DFT results

a-Sn0.61Zn0.2Hf0.19Ox was studied in r2SCAN+rVV10 (remark: a learned potential made the glass), where its harmonic heat capacity (500 K) equals 0.422 J/(g K) and its harmonic heat capacity (600 K) equals 0.436 J/(g K).

Within r2SCAN+rVV10, amorphous B67H24N9 at 1.426 g/cm³ (remark: a learned potential made the glass) is found to have a harmonic heat capacity (500 K) of 1.86 J/(g K) and a harmonic heat capacity (600 K) of 2.06 J/(g K).

a-Zr0.51Bi0.3Ti0.19Ox was studied in r2SCAN+rVV10 (remark: a learned potential made the glass), where its harmonic heat capacity (100 K) equals 0.162 J/(g K), its harmonic heat capacity (150 K) equals 0.240 J/(g K), its harmonic heat capacity (200 K) equals 0.300 J/(g K), its harmonic heat capacity (250 K) equals 0.343 J/(g K), its harmonic heat capacity (300 K) equals 0.374 J/(g K) and its harmonic heat capacity (400 K) equals 0.412 J/(g K).

amorphous tantalum niobium oxide (Nb/(Ta+Nb) = 0.24) was studied in r2SCAN+rVV10 (remark: a learned potential made the glass), where its harmonic heat capacity (100 K) equals 0.140 J/(g K), its harmonic heat capacity (150 K) equals 0.206 J/(g K), its harmonic heat capacity (200 K) equals 0.256 J/(g K), its harmonic heat capacity (250 K) equals 0.294 J/(g K), its harmonic heat capacity (300 K) equals 0.323 J/(g K) and its harmonic heat capacity (400 K) equals 0.361 J/(g K).

Within r2SCAN+rVV10, amorphous tantalum niobium oxide (Nb/(Ta+Nb) = 0.08) (remark: a learned potential made the glass) is found to have a harmonic heat capacity (500 K) of 0.358 J/(g K) and a harmonic heat capacity (600 K) of 0.371 J/(g K).

a-HfScOx (Hf:Sc = 82:18) was studied in r2SCAN+rVV10 (remark: a learned potential made the glass), where its harmonic heat capacity (500 K) equals 0.350 J/(g K) and its harmonic heat capacity (600 K) equals 0.361 J/(g K).

Within r2SCAN+rVV10, a-Si–As–Te–S (6 at.% Si, 27 at.% As, 49 at.% Te and 18 at.% S) (remark: a learned potential made the glass) is found to have a harmonic heat capacity (100 K) of 0.196 J/(g K), a harmonic heat capacity (150 K) of 0.227 J/(g K), a harmonic heat capacity (200 K) of 0.244 J/(g K), a harmonic heat capacity (250 K) of 0.253 J/(g K), a harmonic heat capacity (300 K) of 0.260 J/(g K) and a harmonic heat capacity (400 K) of 0.266 J/(g K).

amorphous Si86Sr8Al6 oxide was studied in r2SCAN+rVV10 (remark: a learned potential made the glass; the cells have voids), where its harmonic heat capacity (100 K) equals 0.257 J/(g K), its harmonic heat capacity (150 K) equals 0.397 J/(g K), its harmonic heat capacity (200 K) equals 0.514 J/(g K), its harmonic heat capacity (250 K) equals 0.611 J/(g K), its harmonic heat capacity (300 K) equals 0.693 J/(g K) and its harmonic heat capacity (400 K) equals 0.818 J/(g K).